DFT results

Formula & Space group & Method & Cell volume V (Z = 4) [Å³] \\
\hline
karrooite (MgTi$_2$O$_5$) & #63 & PBE & 372.5 \\